Calculations on Rh5Au [P4/mmm] with HSE yield a calculated band gap of 0.00 eV. With LDA+SOC, we obtain for TiZrS2Se2 [P-3m1] (at 6 GPa) a calculated band gap of 0.00 eV. With mBEEF, we obtain for KLiPdCl6 [P312] a hole mass (harmonic mean over directions) of 5.378 m_e. With r²SCAN, we obtain for Fe5Ni3 [Fmmm] a resistivity times mean free path along worst axis of 9.82 ×10⁻¹⁶ Ω m² and a spin polarisation of current of 73 %. Calculations on CsCeNb2O7 [P4/mmm] with r²SCAN+U yield a formation energy of -3.18 eV per atom. Calculations on AgMn2InTe4 [I-42m] (-1.5% biaxial strain in the (001) plane) with PBEsol+DMFT yield a calculated band gap of 1.18 eV. With HSEsol, we obtain for the (100) face of HfPtNiZn [I-4m2] (9.9 Å thick film) a calculated band gap of 0.00 eV. With r²SCAN, we obtain for Gd2Ge2O7 [P1] an effective density of valence states at 300 K of 3.8e+20 per cm³, a distance to the next valence band of its spin of 0.01 eV and a distance to the valence top of the other spin of 0.04 eV. With r²SCAN, we obtain for C3IN [P21/m] (on the lattice of C3BrN) (remark: doubtful) a hole mass (harmonic mean over directions) of 1.688 m_e. With HSE06 with spin–orbit coupling, we obtain for electrons in Ba2ZnBi2 [Ibam] a Seebeck coefficient at 300 K (doping 1e+18 per cm³) of 21 μV/K, a Seebeck coefficient at 300 K (doping 1e+19 per cm³) of 14 μV/K, a Seebeck coefficient at 300 K (doping 1e+20 per cm³) of -52 μV/K and a Seebeck coefficient at 300 K (doping 1e+21 per cm³) of -33 μV/K. Calculations on Rb3Ca2Cl2F5 [I4/mmm] with r²SCAN yield a quadrupole coupling size (Cl) of 3.36 MHz and a highest NQR line (Cl) of 1.68 MHz. Calculations on Ti4SnC2Sb [P-6m2] with r²SCAN yield a field gradient Vzz (Sn) of -30.3 ×10²¹ V/m², a field gradient's asymmetry (Sn) of 0.00, a field gradient Vzz (C) of 0.14 ×10²¹ V/m², a field gradient's asymmetry (C) of 0.00, a field gradient Vzz (Sb) of -25.7 ×10²¹ V/m² and a field gradient's asymmetry (Sb) of 0.00. With r²SCAN+U, we obtain for the (100) face of Co4B6O13 [I-43m] (a half-occupied layer of B termination above 2 Co, from the bulk band edges) a surface ionization energy of 7.45 eV. With r²SCAN+rVV10, we obtain for Re3Se4Cl [P-1] a mean electron effective mass of 1.80 electron masses. With r²SCAN, we obtain for Rh2CuGa [P4/mmm] a field gradient Vzz (Rh) of -1.58 ×10²¹ V/m², a field gradient's asymmetry (Rh) of 0.93, a field gradient Vzz (Cu) of -0.53 ×10²¹ V/m², a field gradient's asymmetry (Cu) of 0.00, a quadrupole coupling size (Cu) of 2.83 MHz and a highest NQR line (Cu) of 1.42 MHz. Calculations on VRh2Pt4 [C2/m] with r²SCAN yield a hydrostatic bulk modulus of 258 GPa. With HSE, we obtain for CsCl-type RhIn [Pm-3m] a calculated band gap of 0.00 eV. With r²SCAN+rVV10, we obtain for C17H15NO4S [P-1] an electron density of states mass of 6.7 m_e, an effective density of conduction states at 300 K of 4.3e+20 per cm³, a distance to the next conduction band of 0.02 eV, a hole mass of 17 m_e, a hole density of states mass of 11 m_e and an effective density of valence states at 300 K of 9.3e+20 per cm³. Calculations on Y3Fe2Co7 [R-3m] with r²SCAN yield a net magnetic moment of 1.18 μB per atom. With GGA-PBEsol, we obtain for Li2PtO3 [C2/m] (external pressure of 15 GPa) a lowest optical phonon at the zone centre (negative if imaginary) of 162.5 cm⁻¹, a mean electronic relative permittivity of 5.530 and a long-wavelength refractive index (mean over directions) of 2.352. Calculations on manganese substituting for scandium in Sr2BiScO6 [P21/c] with r²SCAN with HSE06 band edges (remark: further charges may be stable) yield a zero phonon line (hole capture at charge 0) of 2.36 eV, a relaxation energy (hole capture at charge 0) of 0.66 eV, a mean phonon energy (hole capture at charge 0) of 67 meV, a lower bound on the Huang Rhys factor (hole capture at charge 0) of 9.8 and an emission peak if radiative (hole capture at charge 0) of 1.70 eV. Calculations on PbCd3Se3Te [Pmm2] (under biaxial strain of +3% in the (010) plane) with r²SCAN yield a lowest optical phonon at the zone centre (negative if imaginary) of 24.71 cm⁻¹, a mean electronic relative permittivity of 6.844 and a long-wavelength refractive index (mean over directions) of 2.616. With r²SCAN, we obtain for RbZn(HSeO3)2Cl [P2/c] an energy above hull of 0.0 meV/atom, a cohesive energy of 3.56 eV/atom and a density of 3.55 g/cm³. With r²SCAN+U, we obtain for PaV3O6 [R3] a shear modulus of 68 GPa and a Young's modulus of 179 GPa.